First-principles data

CoGe₂IrMn₂Ti₂ [No. 115] by r²SCAN → plasma energy 0.25 eV, Fermi velocity vF (rms) 1.53 ×10⁵ m/s, smallest intraband plasma frequency 0.23 eV, largest principal plasma frequency 0.29 eV
amorphous In79Sn12Al9 oxide by r2SCAN+rVV10 (remark: a learned potential made the glass) → mass density (ρ) 6.610 g/cm^3, Young's modulus (Y) 107.513 GPa, average coordination number of the cations 5.624, average nearest-neighbor bond length 2.124 Å, formation energy -1.904 eV/atom
karrooite (magnesium dititanate) by HSE → calculated Eg 4.54 eV [experiment: band gap = 3.6 eV (298 K)]
Cu₄Si [No. 87], ε_[001] = +2.25%, uniaxial by PET-MAD-S 1.6 (machine-learned potential) → softest optical mode frequency at q = 0 (negative if unstable) 126.1 cm⁻¹